DFT results

BLYP predicts that AlNbO$_4$ (F$\bar{4}$3m) (at the lattice parameters of GaNbO$_4$) has a min. optical phonon freq. at Γ (imag. as negative) of 146.9 1/cm.